First-principles data

r2SCAN+U gives Dy2Mo2O7 (dysprosium molybdenum oxide) (I41/a) an electron density of states mass of 1.1 m_e, an effective density of conduction states at 300 K of 2.9e+19 per cm³, a distance to the next conduction band of its spin of 0.39 eV, a distance to the conduction bottom of the other spin of 1.26 eV, a hole mass of 1.9 m_e and a hole density of states mass of 3.6 m_e.